DFT results

crystal  space group  theory  DOS near E_F (about ±0.2 eV) [states/eV per atom]
Ga2Al2N3As  Cm, monoclinic  AM05  0.080